DFT results

cubic InMn$_3$N [Pm-3m, No. 221] | PBEsol | unit cell volume (Z = 1) 55.77 Å³ | volume per atom 11.15 Å³
tetragonal Ga$_2$S$_2$Te [I4$_1$md, No. 109] | PBEsol | unit cell volume (Z = 4) 502.4 Å³
2H delafossite copper gallium oxide | LDA | unit cell volume 84.94 Å³ | number of atoms in the cell 8
monoclinic BiI$_4$Li [P2/m, No. 10] | r²SCAN+rVV10 | unit cell volume (6 atoms) 224.4 Å³
InGa3AsSb3 [P3m1] | PBEsol | unit cell volume 228.1 Å³ | number of formula units Z 1
tetragonal CuIn$_4$ [P4/mmm, No. 123] | r²SCAN | unit cell volume (Z = 1) 119.4 Å³ | volume per atom 23.87 Å³
Pd2HfIn [Fm-3m] | LDA | unit cell volume 267.7 Å³ | number of formula units Z 4
Mo4Si [R-3c] | r²SCAN | unit cell volume (hexagonal axes) 1783 Å³ | number of atoms in the cell 120 | volume per atom 14.86 Å³